La$_{2}$RhIrSn$_{4}$ (#38), 193Ir Mössbauer spectrum / r2SCAN meta-GGA / isomer shift against Ir metal (Ir): -0.08 mm/s
W$_{2}$NiIr (#25), 193Ir Mössbauer spectrum / r2SCAN meta-GGA / isomer shift against Ir metal (Ir): 1.28 mm/s
CoRhIr (P3m1), 193Ir Mössbauer spectrum / r2SCAN meta-GGA / isomer shift against Ir metal (Ir): 0.60 mm/s
Ca3Ir2Zn3 (Cmcm), 193Ir Mössbauer spectrum / r2SCAN meta-GGA / isomer shift against Ir metal (Ir): 1.22 mm/s
V2IrC (R-3m), 193Ir Mössbauer spectrum / r2SCAN meta-GGA / isomer shift against Ir metal (Ir): 0.61 mm/s
Ba$_{2}$TiIrO$_{6}$ (#225), 193Ir Mössbauer spectrum / r2SCAN meta-GGA / isomer shift against Ir metal (Ir): -1.18 mm/s / quadrupole splitting (Ir): 0.00 mm/s
Y$_{9}$Mg$_{4}$Ir (#194), 193Ir Mössbauer spectrum / r2SCAN meta-GGA / isomer shift against Ir metal (Ir): 2.78 mm/s
HfTiRhIr (#216), 193Ir Mössbauer spectrum / r2SCAN meta-GGA / isomer shift against Ir metal (Ir): 1.91 mm/s / quadrupole splitting (Ir): 0.00 mm/s
Fe$_{3}$NiIr$_{4}$ (#139), 193Ir Mössbauer spectrum / r2SCAN meta-GGA / isomer shift against Ir metal (Ir): 0.46 mm/s
Ni$_{2}$IrGa (#123), 193Ir Mössbauer spectrum / r2SCAN meta-GGA / isomer shift against Ir metal (Ir): -0.01 mm/s
CaHfIrO6 (P-31c), 193Ir Mössbauer spectrum / r2SCAN meta-GGA / isomer shift against Ir metal (Ir): 0.79 mm/s
Ca2IrZn (R3m), 193Ir Mössbauer spectrum / r²SCAN+rVV10 / isomer shift against Ir metal (Ir): 1.51 mm/s